Computed values

| compound | symmetry | case | functional | formation energy with Fermi level in mid gap [eV] |
|---|---|---|---|---|
| bismuth iodide (BiI3) | P-31m, No. 162 | native I interstitial, assuming phase equilibrium with the bulk decomposition products | r²SCAN+rVV10 with HSE06 band edges | 1.99 |